Computed values

Task: estimate the PET-OMAD-S+D3(BJ) (machine-learned potential) result for hexagonal Ga₂TeSe (P-6m2).
Answer: volume of the unit cell 203.2 Å³ and number of formula units Z 2

Task: estimate the CHGNet 0.3.0 (machine-learned potential) result for orthorhombic HfSn₃O₈ (Pmm2).
Answer: conventional cell volume 141.0 Å³, number of formula units Z 1 and volume per atom 11.75 Å³

Task: estimate the LDA result for trigonal AlBNP (P3m1).
Answer: cell volume (4 atoms) 44.86 Å³

Task: estimate the optB86b-vdW result for tetragonal Ba₅O₄ (I4/mmm).
Answer: volume of the unit cell (18 atoms) 426.1 Å³ and volume per atom 23.67 Å³